Li3Ti4Pd2Pt2In3Sn [Cm] by HSE06, on the structure from r²SCAN+rVV10, of the electrons alone, at long wavelengths -> HSE06-calculated refractive-index anisotropy Δn 0.012, n (HSE06) 4.479
Ti6Sn7O26 [P-421m] by HSE06, on the structure from r²SCAN, of the electrons alone, at long wavelengths -> HSE06-calculated refractive-index anisotropy Δn 0.110, n (HSE06) 2.169